Simulation summary

Pd₃Ag [No. 139]; DFT (PBEsol); cell volume (8 atoms) 120.2 Å³
delafossite silver indium oxide; PET-OMAD-S+D3(BJ) (machine-learned potential); cell volume (hexagonal axes, Z = 3) 172.2 Å³
NdNi₂SbO₆ [No. 12]; r²SCAN+U+rVV10; cell volume (Z = 2) 262.0 Å³
MnP-type PdSn; TM (remark: doubtful: the cell isn't fully relaxed); cell volume 151.2 Å³; number of formula units Z 4
Mg2Pd3Sn [P-3m1]; PET-MAD-S 1.6 (machine-learned potential); cell volume 98.43 Å³; number of atoms in the cell 6; volume per atom 16.41 Å³
Rh₄Cu [No. 166]; r2SCAN meta-GGA; cell volume (hexagonal axes, 15 atoms) 200.5 Å³
W3NbC2Si2 [P3m1]; r2SCAN meta-GGA; cell volume 104.8 Å³; number of formula units Z 1
Hf₂TiCS₂ [No. 166]; r2SCAN meta-GGA; cell volume (hexagonal axes) 267.8 Å³; number of atoms in the cell 18
HgScAlSe₂Te₂ [No. 5]; MACE-MPA-0+D3(BJ) (machine-learned potential); cell volume 421.6 Å³; number of formula units Z 2; volume per atom 30.11 Å³
CeU₂O₆ [No. 2]; r²SCAN+U; cell volume 247.1 Å³; number of formula units Z 2
Mn₂Co₄AlGe [No. 123]; DFT (PBEsol); cell volume (8 atoms) 89.62 Å³
GaN (gallium nitride) [No. 194]; RPBE; cell volume (4 atoms) 40.92 Å³
NbTa₂Ge₂Si₄ [No. 5]; MACE-MPA-0 (machine-learned potential); cell volume (18 atoms) 270.7 Å³
GeMn₂F₆ [No. 162]; r2SCAN meta-GGA; cell volume (Z = 1) 122.9 Å³
TiRu [No. 129]; DFT (PBE); cell volume 60.71 Å³; number of formula units Z 2
CoFe₂O₄ (cobalt ferrite) [No. 227]; DFT (PBEsol); cell volume 509.0 Å³; number of atoms in the cell 56
C-type aluminum metaphosphate [No. 9]; r²SCAN+rVV10; cell volume (Z = 12) 1758 Å³
Ba₃Sr₂Ca₂ [No. 12]; r2SCAN meta-GGA; cell volume 787.9 Å³; number of formula units Z 2
Ag₂ClI [No. 156]; GFN1-xTB (tight binding); cell volume 127.8 Å³; number of atoms in the cell 4
Ti₂Co [No. 140]; MEAM (force field) (remark: doubtful: it relaxed to a cell whose proportions differ from the given one's by over 8%); cell volume 166.3 Å³; number of atoms in the cell 12; volume per atom 13.86 Å³
B2 PdCu; DFT-LDA; cell volume 25.27 Å³; number of formula units Z 1
Zr4V2Zn3C3 [C2/c]; r2SCAN meta-GGA; cell volume (48 atoms) 712.8 Å³
Co₂Pt₃Ni [No. 164]; r²SCAN+rVV10; cell volume (12 atoms) 158.3 Å³
Zn₂ScGaO₅ [No. 194]; r2SCAN meta-GGA; cell volume (Z = 2) 205.2 Å³